AlGeO3 (P-31m) by r2SCAN with HSE06 band edges → p-type Fermi-level pinning energy relative to the valence band maximum 2.01 eV, n-type pinning energy below the conduction band minimum 0.89 eV
Ta2PdS6 (C2/m) by r2SCAN+rVV10 with HSE06 band edges → p-type Fermi-level pinning energy relative to the valence band maximum -0.34 eV, n-type pinning energy below the conduction band minimum -1.01 eV
YSc5N6 (C2/m) by r2SCAN with HSE06 band edges → p-type Fermi-level pinning energy relative to the valence band maximum -0.11 eV, n-type pinning energy below the conduction band minimum -2.26 eV